{"compound": "Sr2PtAu3Ge4", "space_group": "P-4m2", "method": "DFT (r2SCAN)", "field gradient Vzz (Sr) [×10²¹ V/m²]": 0.85, "field gradient's asymmetry (Sr)": 0.88, "quadrupole coupling size (Sr) [MHz]": 6.26, "highest NQR line (Sr) [MHz]": 0.974}
{"compound": "SbSeI", "space_group": "Pnma", "method": "r2SCAN+rVV10", "field gradient Vzz (I) [×10²¹ V/m²]": -30.7, "field gradient's asymmetry (I)": 0.57, "quadrupole coupling size (I) [MHz]": 511, "highest NQR line (I) [MHz]": 145}
{"compound": "RbKLiAlF6", "space_group": "R-3m", "method": "DFT (r2SCAN)", "field gradient Vzz (Rb) [×10²¹ V/m²]": 1.34, "field gradient's asymmetry (Rb)": 0.00, "quadrupole coupling size (Rb) [MHz]": 4.31, "highest NQR line (Rb) [MHz]": 2.16, "field gradient Vzz (K) [×10²¹ V/m²]": 0.143, "field gradient's asymmetry (K)": 0.00}
{"compound": "Zr3Co2Ru", "space_group": "Cmmm", "method": "DFT (r2SCAN)", "field gradient Vzz (Co) [×10²¹ V/m²]": -0.26, "field gradient's asymmetry (Co)": 0.09, "quadrupole coupling size (Co) [MHz]": 2.62, "highest NQR line (Co) [MHz]": 0.560, "field gradient Vzz (Ru) [×10²¹ V/m²]": -1.35, "field gradient's asymmetry (Ru)": 0.83}
{"compound": "GeSi2P4", "space_group": "P-42m", "method": "DFT (r2SCAN)", "field gradient Vzz (P) [×10²¹ V/m²]": -5.95, "field gradient's asymmetry (P)": 0.33}
{"compound": "ordered Au3In1.5Al0.5", "space_group": "P2_1/m", "method": "DFT (r2SCAN)", "field gradient Vzz (Al) [×10²¹ V/m²]": -1.11, "field gradient's asymmetry (Al)": 0.52, "quadrupole coupling size (Al) [MHz]": 3.94, "highest NQR line (Al) [MHz]": 1.13}
{"compound": "Y3AgSn3", "space_group": "C2/m", "method": "DFT (r2SCAN)", "field gradient Vzz (Ag) [×10²¹ V/m²]": 4.14, "field gradient's asymmetry (Ag)": 0.24}
{"compound": "Rb3AsCl6", "space_group": "P2_1/c", "method": "r2SCAN+rVV10", "field gradient Vzz (As) [×10²¹ V/m²]": 0.81, "field gradient's asymmetry (As)": 0.24, "quadrupole coupling size (As) [MHz]": 6.09, "highest NQR line (As) [MHz]": 3.07}
{"compound": "KMnNpSe3", "space_group": "P2_1/m", "method": "r2SCAN+rVV10", "field gradient Vzz (K) [×10²¹ V/m²]": 0.69, "field gradient's asymmetry (K)": 0.85, "quadrupole coupling size (K) [MHz]": 1.00, "highest NQR line (K) [MHz]": 0.559, "field gradient Vzz (Mn) [×10²¹ V/m²]": -2.37, "field gradient's asymmetry (Mn)": 0.68}
{"compound": "Y11Fe4Ga9", "space_group": "Cmmm", "method": "DFT (r2SCAN)", "field gradient Vzz (Fe) [×10²¹ V/m²]": 2.28, "field gradient's asymmetry (Fe)": 0.34}
{"compound": "K2CuFe(CN)6", "space_group": "C2/m", "method": "DFT (r2SCAN)", "field gradient Vzz (K) [×10²¹ V/m²]": -1.26, "field gradient's asymmetry (K)": 0.13, "quadrupole coupling size (K) [MHz]": 1.84, "highest NQR line (K) [MHz]": 0.923, "field gradient Vzz (Cu) [×10²¹ V/m²]": -16.0, "field gradient's asymmetry (Cu)": 0.03}
{"compound": "Y2Pd3Cu2", "space_group": "C2/m", "method": "DFT (r2SCAN)", "field gradient Vzz (Y) [×10²¹ V/m²]": -4.77, "field gradient's asymmetry (Y)": 0.84, "field gradient Vzz (Cu) [×10²¹ V/m²]": 2.07, "field gradient's asymmetry (Cu)": 0.58, "quadrupole coupling size (Cu) [MHz]": 11.0, "highest NQR line (Cu) [MHz]": 5.82}
{"compound": "ordered Ba0.5Ca0.5Pt4B", "space_group": "P6/mmm", "method": "DFT (r2SCAN)", "field gradient Vzz (Ba) [×10²¹ V/m²]": 13.3, "field gradient's asymmetry (Ba)": 0.00, "quadrupole coupling size (Ba) [MHz]": 75.9, "highest NQR line (Ba) [MHz]": 38.0, "field gradient Vzz (Ca) [×10²¹ V/m²]": 2.62, "field gradient's asymmetry (Ca)": 0.00}
{"compound": "TiWNi6", "space_group": "P-6m2", "method": "DFT (r2SCAN)", "field gradient Vzz (Ti) [×10²¹ V/m²]": -1.60, "field gradient's asymmetry (Ti)": 0.00, "quadrupole coupling size (Ti) [MHz]": 9.55, "highest NQR line (Ti) [MHz]": 2.05, "field gradient Vzz (W) [×10²¹ V/m²]": -16.5, "field gradient's asymmetry (W)": 0.00}
{"compound": "La2Zn3", "space_group": "Fdd2", "method": "DFT (r2SCAN)", "field gradient Vzz (La) [×10²¹ V/m²]": 9.49, "field gradient's asymmetry (La)": 0.49, "quadrupole coupling size (La) [MHz]": 47.3, "highest NQR line (La) [MHz]": 9.88}
{"compound": "ScHf2Ga9", "space_group": "P4/mmm", "method": "DFT (r2SCAN)", "field gradient Vzz (Sc) [×10²¹ V/m²]": 0.62, "field gradient's asymmetry (Sc)": 0.00, "quadrupole coupling size (Sc) [MHz]": 3.29, "highest NQR line (Sc) [MHz]": 0.704, "field gradient Vzz (Hf) [×10²¹ V/m²]": -1.59, "field gradient's asymmetry (Hf)": 0.00}